Q: What does revPBE give for PbSnSTe in R3m?
A: The unit cell volume (hexagonal axes) is 377.2 Å³ and the number of formula units Z is 3.

Q: What does MACE-MPA-0+D3(BJ) (machine-learned potential) give for SrCaI3Br in C2/m?
A: The unit cell volume is 983.9 Å³ and the number of atoms in the cell is 24.

Task: estimate the PET-OMat-S (machine-learned potential) result for Ru$_2$Sb$_2$TeS in P2$_1$.
Answer: cell volume 249.0 Å³ and number of formula units Z 2

Q: What does SG4 give for Ca$_3$SeC$_3$ in P$\bar{6}$m2?
A: The unit cell volume (Z = 1) is 129.7 Å³.

Q: What does PBEsol give for CdHgZn$_2$Se$_4$ in Pm?
A: The unit cell volume is 202.3 Å³, the number of formula units Z is 1 and the volume per atom is 25.29 Å³.

Q: What does r2SCAN+D3(BJ) give for C$_{13}$H$_6$Se$_{12}$ in P$\bar{1}$?
A: The conventional cell volume is 1051 Å³ and the number of atoms in the cell is 62.

Q: What does r2SCAN+rVV10 give for Rb$_6$AtCl$_5$ in C2/m?
A: The unit-cell volume is 907.0 Å³ and the number of formula units Z is 2.

Task: estimate the PET-OMat-S (machine-learned potential) result for CaLa$_2$Ag$_6$ in P6/mmm.
Answer: unit cell volume (9 atoms) 223.4 Å³

Q: What does r2SCAN+rVV10 give for Na$_2$Tl$_2$P$_2$S$_6$ in C2/m?
A: The conventional cell volume is 604.1 Å³ and the number of atoms in the cell is 24.

Q: What does PBE give for zinc(II) selenide (ZnSe)?
A: The unit-cell volume (Z = 4) is 187.8 Å³.

Q: What does optPBE-vdW give for Mg$_4$ZnCdSe$_6$ in P1?
A: The volume of the conventional unit cell is 323.0 Å³ and the number of formula units Z is 1.

Q: What does r2SCAN give for HfMoN$_2$ in P$\bar{6}$m2?
A: The cell volume V (8 atoms) is 88.30 Å³.